Calculated properties

Calculations on Ta2NbWCo8 (P-4m2) with MS2 yield a calculated energy gap of 0.00 eV.
With r²SCAN+rVV10, we obtain for trigonal Mg2Ga2Se5 (P-3m1) a calculated energy gap of 0.94 eV.